With DFT-PBEsol, we obtain for BaAg₄PSb (R3m, no. 160) a cell volume (hexagonal axes) of 461.8 Å³ and a number of atoms in the cell of 21.
Calculations on Pb₂Si₄C₃Ge₃ (P3m1, no. 156) with rev-vdW-DF2 yield a cell volume of 216.1 Å³ and a number of formula units Z of 1.